Calculations on ScMgZr [P4/nmm] with r²SCAN yield a plasma frequency ω<sub>p</sub> of 2.97 eV, a v<sub>F</sub>,rms of 2.82 ×10⁵ m/s, a figure of merit ρ<sub>0λ</sub> of 18.4 ×10⁻¹⁶ Ω m², a minimum plasma frequency of 2.01 eV, a highest plasma frequency ω<sub>p</sub> in any direction of 3.35 eV and a resistivity–mean free path product along the best axis of 14.6 ×10⁻¹⁶ Ω m². With r2SCAN and r2SCAN+rVV10, we obtain for Hg<sub>3</sub>Te<sub>2</sub>Cl<sub>2</sub> [I2<sub>1</sub>3, No. 199] a total (electronic + ionic) dielectric constant of 20.6. Calculations on Ca<sub>2</sub>RuIrGe<sub>2</sub> [Ibam, No. 72] with r²SCAN yield a worst-axis resistivity scaling figure of merit ρ<sub>0</sub> × λ of 42.6 ×10⁻¹⁶ Ω m². With r²SCAN, we obtain for CaScAuTe<sub>3</sub>(1 0 0) surface [P2<sub>1</sub>/m, No. 11] (film thickness 7.8 Å) (remark: doubtful: it includes the strain energy of another functional's geometry) a surface formation energy of 0.57 J m⁻². Calculations on Ba<sub>2</sub>MgUS<sub>6</sub> [P2<sub>1</sub>/c, No. 14] with r2SCAN shifted to the HSE06 gap+SOC yield a refractive index at 589 nm at 12° to the c axis of 2.86, a refractive index n<sub>b</sub> at 589 nm of 2.88 and an index of refraction at 589 nm along a principal axis tilted 23° from a of 2.94. With r2SCAN+rVV10, we obtain for WMoTe2Se2 [P-6m2] (at 600 K) a phonon thermal conductivity in the a direction inside one 100 nm grain of 10 W/m·K, an intragrain lattice thermal conductivity along b for a grain size of 100 nm of 10 W/m·K and an intragranular κ<sub>lat</sub> along the c axis (grain size 100 nm) of 0.40 W/m·K. With r²SCAN, we obtain for Nb2Si2O8(SO4) [Cc] a max. longitudinal piezo coefficient e of 0.30 C m⁻², a maximum d<sub>33</sub> over all directions of 2.3 pC/N, a max. piezo charge constant d (shear mode) of 5.4 pC/N, a magnitude of the hydrostatic piezoelectric strain constant of 0.9 pC/N, a longitudinal g<sub>max</sub> of 26.4 mV m/N and a maximum piezoelectric coupling k² for the thickness mode of 0.6 %. With r2SCAN+rVV10 shifted to the HSE06 gap, we obtain for C<sub>11</sub>H<sub>16</sub>ClN<sub>3</sub>O<sub>6</sub>S<sub>2</sub> [P-1, No. 2] a refractive index n (λ → ∞) of 1.72, an electronic contribution to the dielectric constant of 2.95, a real part of the complex refractive index at 589 nm of 1.76, a long-wavelength refractive-index anisotropy of 0.246, a birefringence (λ = 589 nm) of 0.294 and a V<sub>d</sub> of 24.